Simulation summary

MnCo$_{5}$Ga$_{2}$ [I4/mmm] was studied in DFT (r2SCAN), where its magnetic moment per formula unit equals 10.46 μB.